Computed values

Crystal & Symmetry & System & Theory & Remark & Result \\
\hline
InMg$_{2}$Pt$_{3}$Y$_{3}$ & Amm2 & - & r2SCAN & metallic, and in good metals electrons carry most of the heat & bulk-to-shear modulus ratio 3.20; longitudinal sound velocity v$_{L}$ 3.97 km/s; transverse acoustic velocity 1.86 km/s; average elastic wave velocity v$_{m}$ 2.10 km/s; characteristic Debye temperature Θ 225 K; minimum lattice thermal conductivity κ$_{min}$ 0.56 W/m·K \\
AlCaIr$_{2}$Ta & I-4m2 & - & PBEsol+SOC & - & room-temperature resistivity 41.0 μΩ-cm \\
cubic diamond (C) & - & (Si$_\text{C}$–P$_\text{C}$) defect complex & HSE06 & the host may rearrange around P_C–Si_C(-3) & complex binding energy (P$_\text{C}^{0}$ + Si$_\text{C}^{0}$ + 3 e⁻ → (P$_\text{C}$-Si$_\text{C}$)$^{3-}$, energy cost of separating the pair) -0.61 eV \\
NaLi3Cu2Sn2 & R3m & - & r²SCAN, for the best-conducting or the mean polarisation & - & first plasmon energy E$_{p}$ (best-conducting or mean polarisation) 2.14 eV \\